A Na_Si center in sinoite (Si₂ON₂) was studied in r²SCAN with HSE06 band edges, where its 300 K emission peak width (FWHM) for capture of a CBM electron by the -2 charge state equals 0.75 eV.
Within r²SCAN with HSE06 band edges, N on S's site in NaLaGa4S8 [Fddd] (site 32h at 0.0 0.34 0.5) is found to have a 300 K emission peak width (FWHM) for capture of a CBM electron by the 0 charge state of 0.49 eV.
A Na_Sr center in β-SrCN₂ was studied in r²SCAN with HSE06 band edges (remark: further charges may be stable), where its 300 K emission peak width (FWHM) for capture of a CBM electron by the 0 charge state equals 0.54 eV.
A Te_Cd center in Be1 Cd3 Te4 [I4̄2m, No. 121] (Wyckoff position 2a (0, 0, 0)) was studied in r²SCAN+rVV10 with HSE06 band edges, where its 300 K emission peak width (FWHM) for capture of a VBM hole by the -1 charge state equals 0.46 eV.
A V_Ga center in Ca5 Ga6 O14 [Cmc2₁, No. 36] (crystallographic site 8b, atomic coordinates (0.24, 0.1, 0.27)) was studied in r²SCAN with HSE06 band edges, where its 300 K emission peak width (FWHM) for capture of a CBM electron by the -2 charge state equals 0.71 eV.
Within r²SCAN+rVV10 with HSE06 band edges, a V_Se center in S3 Se1 Sr4 [C2/m, No. 12] (remark: further charges may be stable) is found to have a 300 K emission peak width (FWHM) for capture of a CBM electron by the +2 charge state of 0.39 eV.
A N_O center in Li4 O5 Se1 [C2/c, No. 15] (4e (0, 0.37, 0.25)) was studied in r²SCAN with HSE06 band edges, where its 300 K emission peak width (FWHM) for capture of a VBM hole by the -1 charge state equals 0.73 eV.
Within r²SCAN+rVV10 with HSE06 band edges, a Sn_S center in α-SnS [Pnma, No. 62] (remark: further charges may be stable) is found to have a 300 K emission peak width (FWHM) for capture of a VBM hole by the -1 charge state of 0.26 eV.
Within r²SCAN+rVV10 with HSE06 band edges, a Sᵢ center in orthorhombic Sb₂S₃ (remark: further charges may be stable) is found to have a 300 K emission peak width (FWHM) for capture of a CBM electron by the +4 charge state of 0.31 eV.
A F_O center in O3 Sc1 Y1 [Pnma, No. 62] (Wyckoff 4c, x = 0.44, y = 0.25, z = 0.63) was studied in r²SCAN with HSE06 band edges (remark: further charges may be stable), where its 300 K emission peak width (FWHM) for capture of a VBM hole by the 0 charge state equals 0.65 eV.
A N_O center in B2 Ca1 Li4 O6 [Pnnm, No. 58] (4g site at (0.25, 0.86, 0)) was studied in r²SCAN with HSE06 band edges, where its 300 K emission peak width (FWHM) for capture of a CBM electron by the 0 charge state equals 0.85 eV.
Within DD-RSH-CAM, a Nb_Ti center in Ba1 O9 Ti4 [Pmmn, No. 59] (4e (0.25, 0.54, 0.69)) is found to have a 300 K emission peak width (FWHM) for capture of a VBM hole by the 0 charge state of 0.78 eV.
A V_O center in N1 O1 S2 Y3 [C2/m, No. 12] was studied in r²SCAN with HSE06 band edges (remark: further charges may be stable), where its 300 K emission peak width (FWHM) for capture of a VBM hole by the +1 charge state equals 0.50 eV.
Within r²SCAN+rVV10 with HSE06 band edges, Te vacancy in skippenite (Bi2TeSe2) [R-3m] is found to have a 300 K emission peak width (FWHM) for capture of a VBM hole by the 0 charge state of 0.30 eV.
Within r²SCAN+rVV10 with HSE06 band edges, a V_Bi center in Bi1 S3 Sc1 [P2₁/m, No. 11] (remark: further charges may be stable) is found to have a 300 K emission peak width (FWHM) for capture of a VBM hole by the 0 charge state of 0.43 eV.
Within r²SCAN with HSE06 band edges, Fe on Si's site in 3C-SiC [F-43m] is found to have a 300 K emission peak width (FWHM) for capture of a CBM electron by the +1 charge state of 0.34 eV.